Computed values

Within EAM (force field), Co2Pd (I4/mmm) is found to have a unit cell volume of 75.35 Å³, a number of formula units Z of 2 and a volume per atom of 12.56 Å³. ZnAg (R$\bar{3}$m, rhombohedral) was studied in BEEF-vdW, where its unit cell volume (hexagonal axes, 6 atoms) equals 102.4 Å³. Within r²SCAN+rVV10, Rb$_{2}$Cd$_{3}$Cl$_{8}$ (C2/m, monoclinic) is found to have a unit cell volume of 782.9 Å³ and a number of formula units Z of 2. Within HSE06+D3(BJ), Hf$_{2}$TiSe$_{4}$Te$_{2}$ (P3m1, trigonal) is found to have a unit cell volume (Z = 1) of 216.8 Å³ and a volume per atom of 24.08 Å³. Within LDA, Pb$_{2}$Si$_{2}$CGe$_{3}$ (Cmm2, orthorhombic) is found to have a unit cell volume (Z = 4) of 700.8 Å³. Within r²SCAN+rVV10, Sr$_{6}$Sn$_{2}$ON (Fm$\bar{3}$m, cubic) is found to have a unit cell volume of 1100 Å³, a number of formula units Z of 4 and a volume per atom of 27.51 Å³. LaZn$_{2}$Al$_{3}$ (C2/m, monoclinic) was studied in r²SCAN, where its unit cell volume equals 466.3 Å³, its number of formula units Z equals 4 and its volume per atom equals 19.43 Å³. Within SevenNet-l3i5 (machine-learned potential), Li2BiSbO4 (Pmma) is found to have a unit cell volume (16 atoms) of 220.1 Å³.